Calculated properties

Calculations on K3Ca3IO8 (R-3m) with DFT-r2SCAN yield a heat of formation of -2.01 eV per atom.
Calculations on Ca2ZnF8 (P-1) with DFT-r2SCAN yield a heat of formation of -2.94 eV per atom.
With r2SCAN+rVV10, we obtain for Cs3KBi2O5 (Cm) a heat of formation of -1.50 eV per atom.
Calculations on PtZnSn (Pnma) with DFT-r2SCAN yield a heat of formation of -0.47 eV per atom.
Calculations on PbBeZnSe3 (P3m1) with DFT-PBEsol yield a heat of formation of -0.48 eV per atom.
Calculations on cementite-type Pd3P with DFT-PBEsol yield a heat of formation of -0.54 eV per atom.
Calculations on Cd2HgS3 (Cmc21) with TM (remark: doubtful: it includes the strain energy of another functional's geometry) yield a heat of formation of -0.44 eV per atom.
Calculations on Sc4SiTe3 (R-3m) with r2SCAN+rVV10 yield a heat of formation of -1.20 eV per atom.
With DFT-r2SCAN, we obtain for Sc2AsS (P63/mmc) a heat of formation of -1.84 eV per atom.
Calculations on Ni15S32 (R-3) with DFT-r2SCAN yield a heat of formation of -0.41 eV per atom.
With DFT-r2SCAN, we obtain for a random alloy of La0.875Y0.125VO4 (I41/amd) a heat of formation of -3.28 eV per atom.
Calculations on Rb2TiCl2F4 (C2/m) with DFT-r2SCAN yield a heat of formation of -3.04 eV per atom.
With DFT-r2SCAN, we obtain for Sc8Zr16AuC20SCl6 (P3m1) a heat of formation of -1.20 eV per atom.
Calculations on FeRuPtAu5 (Pmm2) with SevenNet-0 (machine-learned potential) (remark: doubtful: it relaxed to a cell whose proportions differ from the given one's by over 8%) yield a heat of formation of 0.20 eV per atom.
With DFT (LDA), we obtain for ZrTiGe (I4/mmm) a heat of formation of -0.83 eV per atom.
Calculations on AgAlTi2O6 (C2/m) with DFT-r2SCAN yield a heat of formation of -2.78 eV per atom.